{"compound": "Pd12AuSn3", "space_group": "P4/mmm", "method": "r²SCAN", "energy above hull [meV/atom]": 21, "cohesive energy [eV/atom]": 4.28, "states at Fermi level [per eV per atom]": 0.75, "unenhanced Sommerfeld coefficient [mJ/(mol K²)]": 28.2, "density [g/cm³]": 11.94, "formation energy with spin-orbit coupling [eV/atom]": -0.377}
{"compound": "GaBa3N3", "space_group": "P63/m", "method": "r2SCAN, quasi-harmonic to first order, at constant pressure, with the electrons' part, if any", "heat capacity at constant pressure at 300 K by r2SCAN [J/(mol K)]": 155.4}
{"compound": "CoTa6As2", "space_group": "P-62m", "method": "r²SCAN", "energy above hull [meV/atom]": 98, "cohesive energy [eV/atom]": 6.79, "states at Fermi level [per eV per atom]": 0.79, "unenhanced Sommerfeld coefficient [mJ/(mol K²)]": 16.83, "density [g/cm³]": 14.63, "formation energy with spin-orbit coupling [eV/atom]": -0.329}
{"compound": "MoTi2Si6", "space_group": "C222", "method": "GGA-PBEsol", "lowest optical phonon at the zone centre (negative if imaginary) [cm⁻¹]": 137.1, "mean linear thermal expansion coefficient at 300 K [10⁻⁶/K]": 7.770, "mean Grüneisen parameter at 300 K": 1.551, "heat capacity at constant pressure at 300 K [J/(mol K)]": 194.76, "entropy at 298.15 K [J/(mol K)]": 180.54}
{"compound": "Co4WTa", "space_group": "P-3m1", "system": "(10-10) surface, 4.0 Å thick layer", "method": "PBEsol+DMFT", "electronic heat capacity coefficient γ [mJ/(mol K²)]": 48.978}
{"compound": "Al2Fe5W", "space_group": "I4/mmm", "method": "r²SCAN", "energy above hull [meV/atom]": 148, "cohesive energy [eV/atom]": 4.84, "states at Fermi level [per eV per atom]": 0.64, "unenhanced Sommerfeld coefficient [mJ/(mol K²)]": 12.00, "density [g/cm³]": 8.48, "formation energy with spin-orbit coupling [eV/atom]": -0.027}
{"compound": "Sc2O2Se", "space_group": "P-3m1", "method": "r²SCAN", "lowest optical phonon at the zone centre (negative if imaginary) [cm⁻¹]": 149.8, "mean linear thermal expansion coefficient at 300 K [10⁻⁶/K]": 9.374, "thermal expansion coefficient across the c axis at 300 K [10⁻⁶/K]": 9.231, "thermal expansion coefficient along the c axis at 300 K [10⁻⁶/K]": 9.660, "mean Grüneisen parameter at 300 K": 1.629, "heat capacity at constant pressure at 300 K [J/(mol K)]": 104.25}
{"compound": "CuTb2KS4", "space_group": "Cmcm", "method": "r²SCAN", "vibrational entropy (50 K) [J/(mol K)]": 29.6, "vibrational entropy (100 K) [J/(mol K)]": 92.0, "vibrational entropy (200 K) [J/(mol K)]": 196.0, "vibrational entropy (298 K) [J/(mol K)]": 268.0, "vibrational entropy (600 K) [J/(mol K)]": 401.6, "vibrational entropy (1000 K) [J/(mol K)]": 502.4}
{"compound": "Ni5Rh2", "space_group": "C2/c", "method": "r²SCAN", "energy above hull [meV/atom]": 31, "cohesive energy [eV/atom]": 4.85, "states at Fermi level [per eV per atom]": 1.22, "unenhanced Sommerfeld coefficient [mJ/(mol K²)]": 20.16, "density [g/cm³]": 10.16}
{"compound": "AlKTe2", "space_group": "I4/mcm", "method": "r2SCAN+rVV10", "isochoric heat capacity (50 K) [J/(mol K)]": 44.8, "isochoric heat capacity (100 K) [J/(mol K)]": 71.2, "isochoric heat capacity (200 K) [J/(mol K)]": 89.2, "isochoric heat capacity (298 K) [J/(mol K)]": 94.4, "isochoric heat capacity (600 K) [J/(mol K)]": 98.4, "isochoric heat capacity (1000 K) [J/(mol K)]": 99.2}
{"compound": "Sc5Co4Ni", "space_group": "P4/mmm", "method": "r²SCAN", "energy above hull [meV/atom]": 4, "cohesive energy [eV/atom]": 4.71, "states at Fermi level [per eV per atom]": 0.37, "unenhanced Sommerfeld coefficient [mJ/(mol K²)]": 8.7, "density [g/cm³]": 5.56}
{"compound": "Pd4SrBaGe2", "space_group": "P-6m2", "method": "r²SCAN", "energy above hull [meV/atom]": 60, "cohesive energy [eV/atom]": 4.18, "states at Fermi level [per eV per atom]": 0.51, "unenhanced Sommerfeld coefficient [mJ/(mol K²)]": 9.52, "density [g/cm³]": 7.30}